Ba2 O11 P2 Te1 Zn2 (P2$_{1}$/c) by DFT-r2SCAN → electron mass 4° off the a-axis 8.6 m0, effective mass of electrons along the crystallographic b axis 16 m0, conduction-band effective mass at 4° from the normal to the (001) plane 18 m0
C$_{19}$H$_{16}$BrNO (P2$_{1}$) by r2SCAN+rVV10 → electron mass 2° off the a-axis 1.8 m0, conduction-band effective mass at 2° from the normal to the (001) plane 20 m0
Br9 Li2 Pu1 Rb3 (P$\bar{3}$m1) by r2SCAN+rVV10 → effective mass of electrons along the crystallographic c axis 16 m0
C2 Na2 O6 Pb1 (R$\bar{3}$) by DFT-r2SCAN → in-plane (ab) electron effective mass 0.71 m0, effective mass of electrons along the crystallographic c axis 0.94 m0
Na3 P1 Sb2 Sr3 (P$\bar{6}$2m) by r2SCAN+rVV10 → in-plane (ab) electron effective mass 1.1 m0, effective mass of electrons along the crystallographic c axis 0.16 m0
Ba6 Co6 F1 O16 (Cm) by r2SCAN+U → effective mass of electrons along the crystallographic b axis 10 m0, a-axis electron effective mass 22 m0
Ca2 Se4 Sn1 (Pbam) by r2SCAN+rVV10 → effective mass of electrons along the crystallographic b axis 0.22 m0, a-axis electron effective mass 0.34 m0, effective mass of electrons along the crystallographic c axis 0.37 m0
Sr2YMoO6 (C2/m) by r2SCAN+U → effective electron mass at 5° to the a* axis 0.77 m0, electron effective mass at 5° from the c axis 1.5 m0, effective mass of electrons along the crystallographic b axis 1.5 m0
Ba1 Ho1 I1 O6 (P312) by DFT-r2SCAN → in-plane (ab) electron effective mass 0.60 m0, effective mass of electrons along the crystallographic c axis 0.66 m0
Na2Sn3Br8 (C2/m) by r2SCAN+rVV10 → effective mass of electrons along the crystallographic b axis 0.36 m0, electron effective mass at 5° from the c axis 0.45 m0, effective electron mass at 5° to the a* axis 1.7 m0
Al1 Cl1 S1 (Pca2$_{1}$) by r2SCAN+rVV10 → effective mass of electrons along the crystallographic c axis 0.62 m0, a-axis electron effective mass 1.5 m0, effective mass of electrons along the crystallographic b axis 2.9 m0
C$_{6}$H$_{5}$Cl$_{2}$NO (P2$_{1}$/c) by r2SCAN+rVV10 → effective mass of electrons along the crystallographic b axis 1.5 m0, electron effective mass m$_{e}$* at 19° to [101] 1.8 m0
Mg3VN3 (Cmcm) by DFT-r2SCAN → effective mass of electrons along the crystallographic c axis 0.094 m0, a-axis electron effective mass 1.0 m0, effective mass of electrons along the crystallographic b axis 2.2 m0
F7 Mo1 Tl4 (C2/m) by r2SCAN+U → effective mass of electrons along the crystallographic b axis 0.61 m0, electron effective mass at 18° from the c axis 1.2 m0, effective electron mass at 18° to the a* axis 2.3 m0
Br3 Cd1 Cl1 K2 (Immm) by r2SCAN+rVV10 → effective mass of electrons along the crystallographic b axis 0.37 m0, a-axis electron effective mass 0.41 m0, effective mass of electrons along the crystallographic c axis 0.89 m0
Li3 Lu1 P2 (P$\bar{3}$m1) by DFT-r2SCAN → in-plane (ab) electron effective mass 0.31 m0, effective mass of electrons along the crystallographic c axis 0.48 m0
Li3 Pu1 Sc2 Te6 (C2/m) by r2SCAN+rVV10 → electron mass 9° off the a-axis 6.2 m0, effective mass of electrons along the crystallographic b axis 10 m0, conduction-band effective mass at 9° from the normal to the (001) plane 24 m0
Bi1 O8 Pa1 Si2 (I$\bar{4}$m2) by DFT-r2SCAN → effective mass of electrons along the crystallographic c axis 8.0 m0
La2Zr2O5S2 (I4/mmm) by DFT-r2SCAN → in-plane (ab) electron effective mass 0.47 m0
Cl1 O1 Tm1 (R$\bar{3}$m) by r2SCAN+rVV10 → in-plane (ab) electron effective mass 0.87 m0
Cl4 Ga1 Li1 (P2$_{1}$/c) by DFT-r2SCAN → effective electron mass at 9° to the a* axis 0.56 m0, electron effective mass at 9° from the c axis 0.88 m0, effective mass of electrons along the crystallographic b axis 0.89 m0
Ag1 F6 Ir1 Na1 (P$\bar{3}$1c) by DFT-r2SCAN → in-plane (ab) electron effective mass 13 m0, effective mass of electrons along the crystallographic c axis 16 m0
Ba1 I6 Mn1 Na2 (R3) by r2SCAN+U+rVV10 → in-plane (ab) electron effective mass 1.8 m0, effective mass of electrons along the crystallographic c axis 14 m0
Ba5In4Te4S7 (Imm2) by r2SCAN+rVV10 → a-axis electron effective mass 0.15 m0, effective mass of electrons along the crystallographic b axis 0.37 m0, effective mass of electrons along the crystallographic c axis 0.44 m0